Calculated properties

Calculations on tetragonal Na7InS3 in I4/mmm, no. 139 with r2SCAN+rVV10 yield a minimum ħω_p over polarizations of 0.00 eV, a solar absorptance αs (flat surface) of 57 %, a plasmonic quality factor −ε1/ε2 at 633 nm of 0.00, a reflectance at 633 nm of 45 %, a light transmittance τv of a layer of thickness 10 nm under daylight illumination of 90 % and a polarization-dependent reflectance difference (633 nm) of 39 points.
Calculations on NaSnTa2S4 in R-3m (wavelength: 633, thickness: 10) with DFT (r2SCAN) yield a minimum ħω_p over polarizations of 0.70 eV, a reflectance at 633 nm of 31 %, a plasmonic quality factor −ε1/ε2 at 633 nm of 0.00, a color coordinate L* of 66, a red–green coordinate a* of -4 and a CIELAB b* of 0.00.
Calculations on KZr3C2O2 in P3m1 (wavelength: 633, thickness: 10) with DFT (PBEsol) yield a minimum ħω_p over polarizations of 0.17 eV, a width of the transparency window above the lowest plasmon of 0.10 eV, a reflectance at 633 nm of 39 %, a plasmonic quality factor −ε1/ε2 at 633 nm of 0.00, a color coordinate L* of 57 and a red–green coordinate a* of 16.
With DFT (PBE), we obtain for cubic Na3VPt4 in I-43m, no. 217 (wavelength: 633, thickness: 10) a minimum ħω_p over polarizations of 2.59 eV, a reflectance at 633 nm of 64 %, a plasmonic quality factor −ε1/ε2 at 633 nm of 0.28, a color coordinate L* of 82, a red–green coordinate a* of 2 and a CIELAB b* of 0.00.